Calculated properties

CrSc3Rb3Se8 in R-3m, #166 was studied in r2SCAN with spin–orbit coupling, where its magnetic anisotropy constant K equals -0.024 MJ/m³, its E_MCA equals -0.063 meV per magnetic atom and its spin contribution to the magnetization equals 0.07 T. Within r2SCAN with spin–orbit coupling, Zr4VZn3 in P4/mmm is found to have a magnetic anisotropy constant K of 0.25 MJ/m³ and an E_MCA of 0.24 meV per magnetic atom. Within r2SCAN with spin–orbit coupling, VNbS4 in Cmm2, #35 is found to have a magnetic anisotropy constant K of 0.0027 MJ/m³ and an E_MCA of 0.0019 meV per magnetic atom. Within r2SCAN with spin–orbit coupling, VSiTe in P4/nmm is found to have a magnetic anisotropy constant K of 0.59 MJ/m³. PtCr3B3 in Cmcm, #63 was studied in r2SCAN with spin–orbit coupling, where its magnetic anisotropy constant K equals 6.51 MJ/m³ and its E_MCA equals 0.97 meV per magnetic atom. Within r2SCAN with spin–orbit coupling, InMnAg2S4 in I-4, #82 is found to have a magnetic anisotropy constant K of -0.10 MJ/m³ and a spin contribution to the magnetization of 0.25 T. Within r2SCAN with spin–orbit coupling, Ga2ZnFeBa in P4/mmm, #123 is found to have a magnetic anisotropy constant K of 0.055 MJ/m³ and an E_MCA of 0.037 meV per magnetic atom. Within r2SCAN with spin–orbit coupling, CrMg2Y3S8 in R-3m, #166 is found to have a magnetic anisotropy constant K of 0.0096 MJ/m³ and an E_MCA of 0.019 meV per magnetic atom. Within r2SCAN with spin–orbit coupling, Ru3FeV2 in P4/mmm, #123 is found to have a magnetic anisotropy constant K of -1.03 MJ/m³, an E_MCA of -0.51 meV per magnetic atom and a spin contribution to the magnetization of 0.52 T. Within r2SCAN with spin–orbit coupling, Zn2Ir4FeGe in P4/mmm, #123 is found to have a magnetic anisotropy constant K of -3.05 MJ/m³, an E_MCA of -2.1 meV per magnetic atom and a spin contribution to the magnetization of 0.48 T. Within r2SCAN with spin–orbit coupling, Ir2Rh3Ni3 in C2/m, #12 is found to have a magnetic anisotropy constant K of 1.27 MJ/m³, an E_MCA of 0.20 meV per magnetic atom, a μ₀H_K of 7.8 T, a dimensionless magnetic hardness (κ) of 3.10, an upper bound on (BH)_max of 33 kJ/m³ and a spin contribution to the magnetization of 0.41 T. Within r2SCAN with spin–orbit coupling, ZnRhCoNb in F-43m, #216 is found to have a magnetic anisotropy constant K of 0.00 MJ/m³ and an E_MCA of 0.00 meV per magnetic atom. RhCo2Ta in P4/mmm, #123 was studied in r2SCAN with spin–orbit coupling, where its magnetic anisotropy constant K equals 2.72 MJ/m³, its E_MCA equals 0.44 meV per magnetic atom, its μ₀H_K equals 17 T, its dimensionless magnetic hardness (κ) equals 4.55, its upper bound on (BH)_max equals 33 kJ/m³ and its spin contribution to the magnetization equals 0.41 T. Within r2SCAN with spin–orbit coupling, MnNa3As2 in Ibam, #72 is found to have a magnetic anisotropy constant K of 0.86 MJ/m³, an E_MCA of 0.77 meV per magnetic atom, a μ₀H_K of 6.7 T, a dimensionless magnetic hardness (κ) of 3.21, an upper bound on (BH)_max of 21 kJ/m³ and a spin contribution to the magnetization of 0.33 T. MnH2C6O4S in C2/c, #15 was studied in r2SCAN with spin–orbit coupling, where its magnetic anisotropy constant K equals 0.062 MJ/m³ and its E_MCA equals 0.065 meV per magnetic atom. CoCaN in P4_2/mmc, #131 was studied in r2SCAN with spin–orbit coupling, where its magnetic anisotropy constant K equals 0.87 MJ/m³ and its E_MCA equals 0.24 meV per magnetic atom. NiFe3Zr3Ge2 in P-62m, #189 was studied in r2SCAN with spin–orbit coupling, where its magnetic anisotropy constant K equals -0.24 MJ/m³, its E_MCA equals -0.053 meV per magnetic atom and its spin contribution to the magnetization equals 0.59 T. TiMnSe3 in P2_1/m, #11 was studied in r2SCAN with spin–orbit coupling, where its magnetic anisotropy constant K equals 0.036 MJ/m³ and its E_MCA equals 0.012 meV per magnetic atom. Within r2SCAN with spin–orbit coupling, MnBaO2I in Cmcm, #63 is found to have a magnetic anisotropy constant K of 0.80 MJ/m³ and an E_MCA of 0.59 meV per magnetic atom. ZnCo8Nb3 in R3m, #160 was studied in r2SCAN with spin–orbit coupling, where its magnetic anisotropy constant K equals -0.054 MJ/m³, its E_MCA equals -0.0064 meV per magnetic atom and its spin contribution to the magnetization equals 0.95 T. Cr2La3N6 in I4/mmm, #139 was studied in r2SCAN with spin–orbit coupling, where its magnetic anisotropy constant K equals 0.35 MJ/m³ and its E_MCA equals 0.16 meV per magnetic atom. Within r2SCAN with spin–orbit coupling, Ra2MnB6O12 in R-3 is found to have a magnetic anisotropy constant K of 0.021 MJ/m³, an E_MCA of 0.033 meV per magnetic atom and a spin contribution to the magnetization of 0.23 T. Mn2YC2 in Fddd, #70 was studied in r2SCAN with spin–orbit coupling, where its magnetic anisotropy constant K equals 0.46 MJ/m³. Within r2SCAN with spin–orbit coupling, FePd5Pt6 in Immm is found to have a magnetic anisotropy constant K of 3.11 MJ/m³, an E_MCA of 3.5 meV per magnetic atom, a μ₀H_K of 17 T, a dimensionless magnetic hardness (κ) of 4.36, an upper bound on (BH)_max of 41 kJ/m³ and a spin contribution to the magnetization of 0.45 T.